TiAg4Te4 in I-42m, No. 121
functional: PET-OMAD-S+D3(BJ) (machine-learned potential)
unit cell volume: 485.3 Å³
number of atoms in the cell: 18
volume per atom: 26.96 Å³

bcc Al
functional: MEAM (force field)
cell volume V: 33.60 Å³
number of atoms in the cell: 2

Sr4SiGeF16 in C2/m
functional: DFT (PBEsol)
volume of the unit cell: 633.2 Å³
number of formula units Z: 2

In2SnS in Fdd2
functional: DFT (r2SCAN)
unit cell volume (Z = 8): 994.8 Å³

Rh2CuInB in P4/mmm
functional: DFT (r2SCAN)
cell volume (5 atoms): 67.46 Å³

NiPtIr2Si4 in Pm, No. 6
functional: PET-OMat-S (machine-learned potential)
unit cell volume: 114.4 Å³
number of formula units Z: 1

Al20V2La in Fd-3m, No. 227
functional: revPBE+D3
conventional cell volume: 2926 Å³
number of atoms in the cell: 184
volume per atom: 15.90 Å³

Sn2NiPt in P4mm, No. 99
functional: PET-OMat-S (machine-learned potential)
unit cell volume (Z = 1): 74.26 Å³

rutile SnO2 in P42/mnm, No. 136
functional: rigid-ion Morse (force field)
unit cell volume (6 atoms): 71.80 Å³

Cd2GeS4 in I-4, No. 82
functional: HSEsol
conventional cell volume (14 atoms): 324.0 Å³
volume per atom: 23.14 Å³

Bi2Te in P-3m1
functional: HSE06+D3
volume of the conventional unit cell (Z = 3): 293.7 Å³
volume per atom: 32.63 Å³

Ga2In2PAs3 in Fmm2, No. 42
functional: hybrid DFT (HSE06)
cell volume V: 797.3 Å³
number of formula units Z: 4